First-principles data

DFT-r2SCAN predicts that BeSiN2 [P-4m2] has an average sound velocity vm of 8.39 km s⁻¹, a maximum sound velocity over all directions of 13.58 km s⁻¹, a slowest speed of sound in any crystal direction of 6.18 km s⁻¹, a characteristic acoustic impedance of the polycrystalline material of 40.6 MRayl and a Cahill minimum thermal conductivity κ_min at 300 K of 1.84 W/m·K.